First-principles data

When Sc3TaO7 (C2221) is calculated with r2SCAN meta-GGA, the largest electronic linear electro-optic coefficient r^el is 0.04 pm/V.